Calculated properties

[r²SCAN] Mo2Pt9Cu (P4/mmm): net magnetic moment μ = 0.00 μB/atom
[r²SCAN] MnF3 (R-3c): net magnetic moment μ = 1.00 μB/atom
[r²SCAN] InGaSb2 (I-42d): net magnetic moment μ = 0.00 μB/atom
[r2SCAN+U] LaCo3O6 (C2/m): net magnetic moment μ = 0.00 μB/atom
[r²SCAN] CsHf5Ta2N8 (P-6m2): net magnetic moment μ = 0.00 μB/atom
[r²SCAN] RuPdCo (P3m1): net magnetic moment μ = 0.72 μB/atom
[HSE06] Pd3CoPtNi7 (Pmm2): net magnetic moment μ = 0.81 μB/atom
[r²SCAN] Fe2Ni9Sn (P4/mmm): net magnetic moment μ = 0.96 μB/atom
[rev-vdW-DF2] Mn2CrSe4 (P-42m) (remark: doubtful: the run may have ended in a false, metastable or unconverged electronic or spin state): net magnetic moment μ = 1.02 μB/atom
[r²SCAN] HfCrRuGa (F-43m): net magnetic moment μ = 0.75 μB/atom
[r2SCAN+rVV10] Mg19OsS20 (Pmmm): net magnetic moment μ = 0.00 μB/atom
[r2SCAN+U] K2Cu3Ge5O14 (P-1): net magnetic moment μ = 0.00 μB/atom